Au2PtPd2Mn2 (C2/m, #12)
functional: r²SCAN
mean Bader effective charge Q_B of Mn: 0.98 e
mean Bader effective charge Q_B of Pd: -0.27 e
mean Bader effective charge Q_B of Pt: -0.78 e
mean Bader effective charge Q_B of Au: -0.32 e

In5Zn2Sr (Immm, #71)
functional: r²SCAN
mean Bader effective charge Q_B of Sr: 1.41 e
mean Bader effective charge Q_B of Zn: -0.29 e
mean Bader effective charge Q_B of In: -0.17 e

GaRuCoMn (F-43m, #216)
functional: r²SCAN
mean Bader effective charge Q_B of Mn: 0.66 e
mean Bader effective charge Q_B of Co: -0.15 e
mean Bader effective charge Q_B of Ru: -0.82 e
mean Bader effective charge Q_B of Ga: 0.31 e

Al3RhLa3Si2 (P-62m, #189)
functional: r²SCAN
mean Bader effective charge Q_B of La: 1.35 e
mean Bader effective charge Q_B of Rh: -2.54 e
mean Bader effective charge Q_B of Al: 0.70 e
mean Bader effective charge Q_B of Si: -1.80 e

Sc5Cu5O13 (P1, #1)
functional: r²SCAN
mean Bader effective charge Q_B of Cu: 1.11 e
mean Bader effective charge Q_B of Sc: 2.11 e
mean Bader effective charge Q_B of O: -1.24 e

ZrScSeS (R3m, #160)
functional: r²SCAN
mean Bader effective charge Q_B of Sc: 1.58 e
mean Bader effective charge Q_B of Zr: 1.46 e
mean Bader effective charge Q_B of Se: -1.39 e
mean Bader effective charge Q_B of S: -1.65 e

InAu2RhBa6 (R3, #146)
functional: r²SCAN
mean Bader effective charge Q_B of Ba: 1.01 e
mean Bader effective charge Q_B of Rh: -1.83 e
mean Bader effective charge Q_B of Au: -1.39 e
mean Bader effective charge Q_B of In: -1.24 e

InF (Pbcm, #57)
functional: r²SCAN+rVV10
mean Bader effective charge Q_B of In: 0.83 e
mean Bader effective charge Q_B of F: -0.83 e

ZnPt2Ni8 (C2/m, #12)
functional: r²SCAN
mean Bader effective charge Q_B of Ni: 0.10 e
mean Bader effective charge Q_B of Pt: -0.55 e
mean Bader effective charge Q_B of Zn: 0.31 e

Ce3Si2 (P4/mbm, #127)
functional: r²SCAN
mean Bader effective charge Q_B of Ce: 0.98 e
mean Bader effective charge Q_B of Si: -1.47 e

PtLa6P2S3 (C2/m, #12)
functional: r²SCAN+rVV10
mean Bader effective charge Q_B of La: 1.64 e
mean Bader effective charge Q_B of Pt: -1.75 e
mean Bader effective charge Q_B of P: -1.82 e
mean Bader effective charge Q_B of S: -1.48 e

Ba4SrSn5O15 (P4/mmm)
functional: r²SCAN
mean Bader effective charge Q_B of Ba: 1.58 e
mean Bader effective charge Q_B of Sr: 1.65 e
mean Bader effective charge Q_B of Sn: 2.60 e
mean Bader effective charge Q_B of O: -1.40 e

Ba2TaS4 (I4/mmm)
functional: r²SCAN+rVV10
mean Bader effective charge Q_B of Ba: 1.50 e
mean Bader effective charge Q_B of Ta: 2.03 e
mean Bader effective charge Q_B of S: -1.26 e

UCoSe3 (Pnma, #62)
functional: r²SCAN
mean Bader effective charge Q_B of Co: 0.60 e
mean Bader effective charge Q_B of U: 1.97 e
mean Bader effective charge Q_B of Se: -0.86 e

Rb2PaSi3O9 (P63/m)
functional: r²SCAN
mean Bader effective charge Q_B of Rb: 0.89 e
mean Bader effective charge Q_B of Pa: 2.79 e
mean Bader effective charge Q_B of Si: 3.32 e
mean Bader effective charge Q_B of O: -1.61 e

BaLa2Te4 (Cmcm)
functional: r²SCAN+rVV10
mean Bader effective charge Q_B of Ba: 1.44 e
mean Bader effective charge Q_B of La: 1.75 e
mean Bader effective charge Q_B of Te: -1.23 e

Bi2Rb3SbTe6 (C2/m, #12)
functional: r²SCAN+rVV10
mean Bader effective charge Q_B of Rb: 0.77 e
mean Bader effective charge Q_B of Bi: 0.89 e
mean Bader effective charge Q_B of Sb: 0.74 e
mean Bader effective charge Q_B of Te: -0.80 e

Al4Ga3ZnBa2 (P-4m2, #115)
functional: r²SCAN
mean Bader effective charge Q_B of Ba: 1.16 e
mean Bader effective charge Q_B of Zn: -0.72 e
mean Bader effective charge Q_B of Ga: -1.43 e
mean Bader effective charge Q_B of Al: 0.67 e

Sc6Fe2Ag (Immm)
functional: r²SCAN
mean Bader effective charge Q_B of Sc: 1.14 e
mean Bader effective charge Q_B of Fe: -2.19 e
mean Bader effective charge Q_B of Ag: -2.43 e

Ba3Ga2Al4 (P-6m2)
functional: r²SCAN
mean Bader effective charge Q_B of Ba: 1.22 e
mean Bader effective charge Q_B of Ga: -1.14 e
mean Bader effective charge Q_B of Al: -0.35 e

Sn6PtBa2 (P-3m1, #164)
functional: r²SCAN
mean Bader effective charge Q_B of Ba: 1.23 e
mean Bader effective charge Q_B of Pt: -1.21 e
mean Bader effective charge Q_B of Sn: -0.21 e

UIn2Br4Cl2 (C2/m, #12)
functional: r²SCAN+U
mean Bader effective charge Q_B of In: 0.78 e
mean Bader effective charge Q_B of U: 2.31 e
mean Bader effective charge Q_B of Br: -0.63 e
mean Bader effective charge Q_B of Cl: -0.67 e

RhBiSr2O6 (C2/m, #12)
functional: r²SCAN
mean Bader effective charge Q_B of Sr: 1.63 e
mean Bader effective charge Q_B of Bi: 2.41 e
mean Bader effective charge Q_B of Rh: 1.47 e
mean Bader effective charge Q_B of O: -1.19 e

Zn3Au4Ag2 (C2/m, #12)
functional: r²SCAN
mean Bader effective charge Q_B of Ag: 0.08 e
mean Bader effective charge Q_B of Au: -0.45 e
mean Bader effective charge Q_B of Zn: 0.55 e